{"formula": "CuAgCdSiSe2Te2", "sg": "Ama2", "xc": "r²SCAN+D3(BJ)", "remark": "doubtful: it includes the strain energy of another functional's geometry", "relative energy E_rel (reference: C2 ordering) [meV/atom]": 8.297}
{"formula": "BiSbTe2O7", "sg": "C2/m", "xc": "r²SCAN", "relative energy E_rel (reference: C2 ordering) [meV/atom]": 1.689}